Calculated properties

formula & symmetry & theory & result \\
\hline
Ir1 Ni1 Ta1 & Imm2, no. 44 & r2SCAN & unit-cell volume (Z = 2) 85.38 Å³ \\
Fe2 Ni2 Pd1 Pt3 & Pmm2, no. 25 & SevenNet-0 (machine-learned potential) & unit-cell volume 108.6 Å³; number of formula units Z 1 \\
As1 Cs1 Hf1 Mn1 S2 & Cmcm, no. 63 & r2SCAN+rVV10 & unit-cell volume 611.0 Å³; number of atoms in the cell 24; volume per atom 25.46 Å³ \\
gamma′-Ni3Al & - & LDA & unit-cell volume 42.30 Å³; number of formula units Z 1 \\
Al2 As1 N1 & Cm, no. 8 & PBEsol & unit-cell volume 370.6 Å³; number of formula units Z 6 \\
Mn2Fe10Pt2CoNi & Imm2 & PBEsol & unit-cell volume (Z = 2) 380.4 Å³; volume per atom 11.89 Å³ \\
MnAuGa & P63/mmc & r2SCAN & unit-cell volume (6 atoms) 98.30 Å³ \\
ZnBr3 & C2 & r2SCAN & unit-cell volume 530.3 Å³; number of formula units Z 4 \\
Al2 Cu1 Li1 Se4 & I-42m, no. 121 & PBEsol & unit-cell volume (16 atoms) 348.8 Å³; volume per atom 21.80 Å³ \\
Bi2 O7 Sr2 & C2/m, no. 12 & SCAN+rVV10 & unit-cell volume 424.0 Å³; number of formula units Z 2 \\
La1 Mo1 O4 & C2/c, no. 15 & r2SCAN+U & unit-cell volume (24 atoms) 330.2 Å³; volume per atom 13.76 Å³ \\
Tl2Fe2O3(OH)4·H2O & P1, no. 1 & r2SCAN+U+rVV10 & unit-cell volume (Z = 2) 399.6 Å³ \\
SrCrAcO4 & I4mm & r2SCAN+U & unit-cell volume (Z = 2) 194.0 Å³; volume per atom 13.86 Å³ \\
Bi1 Ga1 O6 Sr2 & Fm-3m, no. 225 & PET-OMat-S (machine-learned potential) & unit-cell volume 549.6 Å³; number of formula units Z 4; volume per atom 13.74 Å³ \\
Hf2 Ni6 Pt1 & C2/m, no. 12 & r2SCAN & unit-cell volume (Z = 2) 237.1 Å³ \\
C1 Cr1 N1 Ta1 & R3m, no. 160 & AM05 & unit-cell volume (hexagonal axes) 117.1 Å³; number of atoms in the cell 12 \\